Zr3Cu4Si2/AlP (110) metal-semiconductor junction by r²SCAN with HSE06 band edges (remark: this method failed its lab check) → n-SBH 0.58 eV, p-SBH 1.68 eV
Cs2PuBr5Cl (Cm, No. 8) by r²SCAN+U → energy above the convex hull 2 meV per atom, volumetric mass density 4.58 g/cm³
Nb2Rh5Al (Pbam, No. 55) by r2SCAN → formation enthalpy -0.72 eV atom⁻¹
AuZn (P213), (201) surface by r2SCAN → γ_surf 0.96 J m⁻²
dirubidium tetrachlorochromate (I4/mmm, No. 139) by r²SCAN+U+rVV10 → closest Cr–Cl contact distance 2.44 Å, closest Rb–Cl contact distance 3.24 Å
PoAlGaSe4 (I-4, No. 82) by PBEsol → hole effective mass (harmonic mean over directions) 0.684 m_e, Voigt–Reuss–Hill shear modulus 20.47 GPa, Young's modulus (Voigt–Reuss–Hill average) 47.02 GPa, elastic tensor component C11 48.76 GPa, elastic tensor component C12 -4.81 GPa
Sr2BeHfS5 (Cmc21, No. 36) by r2SCAN → closest Be–S contact distance 2.03 Å, closest Hf–S contact distance 2.49 Å, closest Sr–S contact distance 2.90 Å
Fe4Ni2InGa (P-4m2, No. 115) by PBEsol → atomic volume 12.2 A^3/atom
Y4PtPTe2 (P2/m, No. 10) by r²SCAN+rVV10 → C_abs/V of a small sphere in water (400–700 nm) 8.2 μm²/μm³, C_abs/V of a small sphere in water (700–1350 nm) 15 μm²/μm³
FeMoB2 (Amm2) by mBEEF → magnetization M 0.54 μB per atom
(010) KNa2P surface (Pmmn, No. 59), slab thickness = 6.4 Å by r²SCAN+D3(BJ) → surface EA 1.93 eV
Cs2RbTl2Br7 (I4/mmm, No. 139) by r²SCAN+rVV10 → visible light transmittance of a 10 nm film 84 %, hyperbolic bandwidth 0.41 eV, ⟨ε2^inter⟩ (800–2500 nm) 1.3
BaGa2Sn3 (P6/mmm, No. 191) by SevenNet-0 (machine-learned potential) → min. optical phonon freq. at Γ (imag. as negative) -29.10 cm-1
Zn8SSe7 (P1), neutral Se interstitial, 32-atom cell by r2SCAN → maximum host-atom displacement Δr_max 1.225 Å
RbNa2SbO4 (I-42m, No. 121) by HSE06+BSE → lowest direct exciton binding energy 1.724 eV, lowest bright exciton energy 3.362 eV, BSE refractive index at 589 nm 1.815
Mg6Rh2Au (P-3m1, No. 164) by r2SCAN → CIELAB lightness 78, a* value 1, b* coordinate in CIELAB colour space -1, metric chroma C*ab 2
nickel subsulphide (Cmcm, No. 63) by r2SCAN → modulus of rigidity (G) 54.6 GPa, modulus of elasticity 145 GPa, Poisson's ratio σ 0.33, volumetric mass density 6.57 g/cm³, inverse volume compressibility 138 GPa, universal anisotropy 0.55; vs measured: Ni3S2 (heazlewoodite, R32): density = 5.867 g/cm³ (at STP)
ZrTiMoPd (F-43m, No. 216) by r2SCAN → Im ε_inter at ħω = 3 eV 20, Im ε_inter at ħω = 5 eV 12
C16H16Cl2O2Sn (Cc, No. 9) by r²SCAN+rVV10 → bulk modulus divided by modulus of rigidity 3.25, longitudinal sound velocity vL 3.11 km s⁻¹, transverse wave speed cT 1.45 km s⁻¹, average acoustic velocity 1.64 km s⁻¹, T_Debye 219 K, minimum phonon thermal conductivity 0.68 W m⁻¹ K⁻¹
a-Ni38Fe37P15Si10 by r2SCAN (remark: a learned potential made the glass) → gravimetric density 7.332 g/cm³, CN_avg 12.0, mean bond distance 2.511 Å, formation energy per atom (E_form) -0.228 eV atom⁻¹
Ni2Bi3 (R-3c, No. 167) by r2SCAN → volumetric mass density 11.15 g/cm³, E_coh per atom 3.20 eV atom⁻¹, total density of states (TDOS) at EF 0.55 per eV per atom
Mg5SeS4 (I4/mmm) by r2SCAN → κL along the highest-κ direction at 300 K (r2SCAN, BTE) 8.36 W m⁻¹ K⁻¹
Sc2TeS (R3m) by r2SCAN → average net Bader charge per Sc atom 1.55 e, average net Bader charge per Te atom -1.30 e, average net Bader charge per S atom -1.79 e
IrNiSi (P4/nmm, No. 129) by HSE06 (remark: doubtful: it includes the strain energy of another functional's geometry) → formation enthalpy -0.56 eV atom⁻¹